Computed values

Calculations on Ag4Cu6F19 in I23 with HSE06 yield a calculated direct gap E_g^dir of 0.80 eV. Calculations on tetragonal SrIrAl in No. 129 with r2SCAN yield a nearest-neighbour bond length d(Ir–Al) of 2.52 angstrom and a nearest-neighbour bond length d(Sr–Ir) of 3.23 angstrom. Calculations on tetragonal MnRu₃Si₂ in No. 123 with r2SCAN yield an occupation n_3d per Mn atom of 5.5, a centre of gravity of the occupied Mn 3d states with respect to the Fermi energy of -2.85 eV, an occupation n_4d per Ru atom of 7.6, a centre of gravity of the occupied Ru 4d states with respect to the Fermi energy of -2.95 eV, an occupation n_3p per Si atom of 2.6 and a centre of gravity of the occupied Si 3p states with respect to the Fermi energy of -5.00 eV. With r2SCAN, we obtain for LaRh5Si2 in Immm a Fermi-level density of states of 0.49 per eV per atom.